According to DFT (r2SCAN), Mn5Ge3 [P63/mcm] has a specific heat (300 K) of 0.395 kJ/(kg K) and an electronic heat capacity of 2.4 J/(mol K).
At the DFT (r2SCAN) level, orthorhombic Hf1 Ni1 Si1 [Pnma, orthorhombic] shows a specific heat (300 K) of 0.258 kJ/(kg K) and an electronic heat capacity of 0.6 J/(mol K).
At the DFT (r2SCAN) level, D022 TaAl3 shows a specific heat (300 K) of 0.339 kJ/(kg K) and an electronic heat capacity of 0.4 J/(mol K).
According to DFT (r2SCAN), FeB [Cmcm] has a specific heat (300 K) of 0.554 kJ/(kg K) and an electronic heat capacity of 0.6 J/(mol K).
According to DFT (r2SCAN), tetragonal Cu1 Sb2 Ti5 [I4/mcm, tetragonal] has a specific heat (300 K) of 0.357 kJ/(kg K) and an electronic heat capacity of 4.8 J/(mol K).
According to DFT (r2SCAN), 3R-CaSi2 [R-3m] has a specific heat (300 K) of 0.693 kJ/(kg K) and an electronic heat capacity of 0.3 J/(mol K).
At the DFT (r2SCAN) level, pyrochlore Ca2Ru2O7 shows a specific heat (300 K) of 0.554 kJ/(kg K) and an electronic heat capacity of 1 J/(mol K).
At the r2SCAN+rVV10 level, tetragonal Bi2 Cu2 O4 Se2 Y1 [I4/mmm, tetragonal] shows a specific heat (300 K) of 0.289 kJ/(kg K) and an electronic heat capacity of 2 J/(mol K).
According to DFT (r2SCAN), rhombohedral Ag1 In1 Se2 [R-3m, rhombohedral] has a specific heat (300 K) of 0.271 kJ/(kg K) and an electronic heat capacity of 0.4 J/(mol K).
At the DFT (r2SCAN) level, hexagonal Cr1 P1 Ti1 [P-62m, hexagonal] shows a specific heat (300 K) of 0.505 kJ/(kg K) and an electronic heat capacity of 0.9 J/(mol K).
According to DFT (r2SCAN), tetragonal Ca1 Ge2 Rh2 [I4/mmm, tetragonal] has a specific heat (300 K) of 0.306 kJ/(kg K) and an electronic heat capacity of 1.0 J/(mol K).
At the DFT (r2SCAN) level, orthorhombic B6 C3 Nb7 [Cmmm, orthorhombic] shows a specific heat (300 K) of 0.379 kJ/(kg K) and an electronic heat capacity of 2 J/(mol K).
According to DFT (r2SCAN), mu-Ta7Fe6 has a specific heat (300 K) of 0.195 kJ/(kg K) and an electronic heat capacity of 6 J/(mol K).
According to DFT (r2SCAN), CrB-type CaSi [Cmcm] has a specific heat (300 K) of 0.687 kJ/(kg K) and an electronic heat capacity of 0.6 J/(mol K).
According to DFT (r2SCAN), rock-salt TaC [Fm-3m] has a specific heat (300 K) of 0.197 kJ/(kg K) and an electronic heat capacity of 0.4 J/(mol K).
At the r2SCAN+rVV10 level, trigonal Pd1 Te2 [P-3m1, trigonal] shows a specific heat (300 K) of 0.207 kJ/(kg K) and an electronic heat capacity of 0.9 J/(mol K).
According to DFT (r2SCAN), tetragonal B4 Rh4 Y1 [P42/nmc, tetragonal] has a specific heat (300 K) of 0.352 kJ/(kg K) and an electronic heat capacity of 2.7 J/(mol K).
At the DFT (r2SCAN) level, NiAs-type AlAs [P63/mmc] shows a specific heat (300 K) of 0.469 kJ/(kg K) and an electronic heat capacity of 0.2 J/(mol K).
At the DFT (r2SCAN) level, orthorhombic Ge1 La1 [Cmcm, orthorhombic] shows a specific heat (300 K) of 0.239 kJ/(kg K) and an electronic heat capacity of 0.8 J/(mol K).
According to DFT (r2SCAN), cubic B6 Co20 Ti3 [Fm-3m, cubic] has a specific heat (300 K) of 0.458 kJ/(kg K) and an electronic heat capacity of 14 J/(mol K).
According to DFT (r2SCAN), Ta4AlC3 [P63/mmc] has a specific heat (300 K) of 0.200 kJ/(kg K) and an electronic heat capacity of 1.6 J/(mol K).
According to r2SCAN+rVV10, rhombohedral Pt2 Te3 [R-3m, rhombohedral] has a specific heat (300 K) of 0.159 kJ/(kg K) and an electronic heat capacity of 1.0 J/(mol K).
At the DFT (r2SCAN) level, hexagonal Ge1 Mn2 [P63/mmc, hexagonal] shows a specific heat (300 K) of 0.402 kJ/(kg K) and an electronic heat capacity of 0.9 J/(mol K).
According to DFT (r2SCAN), L12 Cu3Al [Pm-3m, cubic] has a specific heat (300 K) of 0.441 kJ/(kg K) and an electronic heat capacity of 0.8 J/(mol K).
At the DFT (r2SCAN) level, hexagonal B1 Sn3 Zr5 [P63/mcm, hexagonal] shows a specific heat (300 K) of 0.259 kJ/(kg K) and an electronic heat capacity of 3.6 J/(mol K).
At the DFT (r2SCAN) level, Cu [Fm-3m] shows a specific heat (300 K) of 0.383 kJ/(kg K) and an electronic heat capacity of 0.2 J/(mol K).
At the DFT (r2SCAN) level, cubic Fe1 Sb1 Ti1 [F-43m, cubic] shows a specific heat (300 K) of 0.318 kJ/(kg K) and an electronic heat capacity of 0.9 J/(mol K).
At the DFT (r2SCAN) level, Ni2P [P-62m] shows a specific heat (300 K) of 0.479 kJ/(kg K) and an electronic heat capacity of 1.2 J/(mol K).
At the DFT (r2SCAN) level, FeB-type HfSi [Pnma, orthorhombic] shows a specific heat (300 K) of 0.217 kJ/(kg K) and an electronic heat capacity of 0.4 J/(mol K).
According to DFT (r2SCAN), η-AuSn4 [Ccce, orthorhombic] has a specific heat (300 K) of 0.192 kJ/(kg K) and an electronic heat capacity of 1.5 J/(mol K).
According to DFT (r2SCAN), cubic NbC has a specific heat (300 K) of 0.366 kJ/(kg K) and an electronic heat capacity of 0.6 J/(mol K).
At the DFT (r2SCAN) level, tetragonal Ge1 Hf2 [I4/mcm, tetragonal] shows a specific heat (300 K) of 0.170 kJ/(kg K) and an electronic heat capacity of 0.9 J/(mol K).